DFT-r2SCAN predicts that Ni6PY12 [Im-3, #204] has an energy above the convex hull of 82 meV/atom, an energy of cohesion of 4.61 eV/atom, a DOS(E_F) of 1.00 per eV per atom, a band value of the electronic specific heat coefficient of 44.8 mJ/(mol K²) and a theoretical density of 5.37 g/cc. DFT-r2SCAN predicts that O12SeY6 [R-3, #148] has a Cv (T = 50 K) of 44 J/(mol K), a Cv (T = 100 K) of 141 J/(mol K), a Cv (T = 200 K) of 291 J/(mol K), a Cv (T = 298 K) of 369 J/(mol K), a Cv (T = 600 K) of 443 J/(mol K) and a Cv (T = 1000 K) of 462 J/(mol K). PBEsol+DMFT predicts that As3Ba2Mn2PRh2 [C2, #5] (at 1.5 GPa) has a Sommerfeld coefficient of 25.72 mJ/(mol K²). DFT-r2SCAN predicts that BaGa2O4 (barium gallate) [Ama2, #40] has a vibrational contribution to the entropy at 50 K of 19.6 J/(mol K), a vibrational contribution to the entropy at 100 K of 55.3 J/(mol K), a vibrational contribution to the entropy at 200 K of 118.3 J/(mol K), a vibrational contribution to the entropy at 298 K of 168.7 J/(mol K), a vibrational contribution to the entropy at 600 K of 274.4 J/(mol K) and a vibrational contribution to the entropy at 1000 K of 359.1 J/(mol K). PET-OMat, harmonic, at constant volume, on a structure that the potential relaxed and DFT didn't predicts that Cu3Nb2V5 [Pmma, #51] has a harmonic phonon heat capacity at 298 K calculated with a machine-learned potential of 232 J/(mol K). r2SCAN, harmonic, at constant volume predicts that GeRh4Zn3 [P4/mmm, #123] has an isochoric heat capacity at 298 K from r2SCAN harmonic lattice dynamics of 188.0 J/(mol K). PBEsol+DMFT gives GaNiZn [Amm2, #38] a Sommerfeld coefficient of 2.862 mJ/(mol K²). DFT-r2SCAN gives BaPdSn2Zn [I-4m2, #119] an energy above the convex hull of 67 meV/atom, an energy of cohesion of 3.41 eV/atom, a DOS(E_F) of 0.37 per eV per atom, a band value of the electronic specific heat coefficient of 4.35 mJ/(mol K²), a theoretical density of 7.17 g/cc and a SOC-corrected formation energy of -0.587 eV/atom.